DFT results

compound; space group; case; functional; remark; result
AuSbTe; C2/m; (100) surface; the study of adsorption in HSE06 (starting from r2SCAN+rVV10's structures); -; "HSE06 ΔE_ads(H) 0.25 eV; HSE06 ΔE_ads(Cl) -0.49 eV; difference in adsorption energies (H minus Cl) at the HSE06 level 0.74 eV"
Sc2Hf3N4; P-3m1; (10-13) surface; the study of adsorption in HSE06 (starting from r2SCAN's structures); -; HSE06 ΔE_ads(H) -1.61 eV
orthorhombic ZnCd2O3 (010); Cmc2_1, orthorhombic; -; the study of adsorption in HSE06 (starting from r2SCAN's structures); at this coverage; HSE06 ΔE_ads(H) -0.736 eV
wurtsalt ZrZnN2 (11-20); P3m1, trigonal; -; the study of adsorption in HSE06 (starting from r2SCAN's structures); -; HSE06 ΔE_ads(H) -0.10 eV